Simulation summary

## BaPd₂Al in R-3m, #166
r2SCAN meta-GGA results
remark: metallic, and in good metals electrons carry most of the heat
K/G: 2.65
longitudinal acoustic velocity: 3.65 km/s
sound velocity vT (shear mode): 1.83 km/s
average sound velocity: 2.05 km/s
Debye temperature θD: 212 K
theoretical minimum κL: 0.49 W/(m·K)

## brannerite-type ZnV2O6 in C2/m, F on O's site, site 4i at 0.35 0 0.89
HSE06 hybrid DFT results
spectral width of the emission at T = 300 K (h⁺ capture, initial q = 0): 0.68 eV

## Ta2Mo in I4/mmm
revTPSS results
average volume per atom: 17 Å³/atom

## Ba₂BiAs in Cmcm, #63
r²SCAN+rVV10 results
rigidity modulus: 15.2 GPa
modulus of elasticity: 39.5 GPa
Poisson's ratio: 0.30
D_calc: 6.23 g/cc
bulk modulus (K): 31.9 GPa
A^U: 0.38

## TlCdTeCl in P3m1, #156
r²SCAN+rVV10 results
dNN(Cd–Cl): 2.55 Å
dNN(Cd–Te): 2.82 Å
dNN(Tl–Cl): 3.09 Å

## VMn₆Al₅ in Immm, #71
r2SCAN meta-GGA results
bulk modulus B: 91 GPa

## orpiment (As₂S₃), (010) slab
r²SCAN+rVV10 results
surface ionisation energy: 6.0 eV

## YCu₂Sn in Fm-3m, #225
r²SCAN-L results
E_f: -0.3 eV per atom